Nb2W (#67)
functional: anisotropic Eliashberg theory in PBEsol
superconducting temperature by anisotropic Eliashberg theory: 7.2 K